rhombohedral Mg₂O₅V₃ (R3m) by r2SCAN+U => largest atomic magnetic moment 2.19 Bohr magnetons, μ0M 0.00 T, magnetic energy difference ΔE = E_other − EFM (lowest-energy other order) -290 meV per magnetic atom
monoclinic Cu₂FeLi₃O₆ (C2/m) by r2SCAN+U => largest atomic magnetic moment 3.99 Bohr magnetons
monoclinic FeNa₄O₅ (C2/m) by r2SCAN+U => largest atomic magnetic moment 2.61 Bohr magnetons, μ0M 0.00 T, magnetic energy difference ΔE = E_other − EFM (lowest-energy other order) -7 meV per magnetic atom
TiVAs2 (P-3m1) by r²SCAN => largest atomic magnetic moment 1.85 Bohr magnetons, μ0M 0.00 T, absolute DOS spin polarization at EF 0.0 %, magnetic energy difference ΔE = E_other − EFM (lowest-energy other order) -115 meV per magnetic atom
hexagonal B₂GdOs₃ (P6/mmm) by r²SCAN => largest atomic magnetic moment 7.08 Bohr magnetons, μ0M 0.97 T, absolute DOS spin polarization at EF 5 %, magnetic energy difference ΔE = E_other − EFM (lowest-energy other order) 16 meV per magnetic atom
cubic BIr₃Ta (Pm-3m) by r²SCAN => largest atomic magnetic moment 0.37 Bohr magnetons, μ0M 0.00 T, absolute DOS spin polarization at EF 0.0 %, magnetic energy difference ΔE = E_other − EFM (lowest-energy other order) -4 meV per magnetic atom
AlCrO3 (R3c) by r2SCAN+rVV10 => largest atomic magnetic moment 2.44 Bohr magnetons, μ0M 0.77 T, magnetic energy difference ΔE = E_other − EFM (lowest-energy other order) 7 meV per magnetic atom
orthorhombic B₂CaCoIr₂ (Cmmm) by r²SCAN => largest atomic magnetic moment 0.68 Bohr magnetons, μ0M 0.00 T, absolute DOS spin polarization at EF 0.0 %, magnetic energy difference ΔE = E_other − EFM (lowest-energy other order) -15 meV per magnetic atom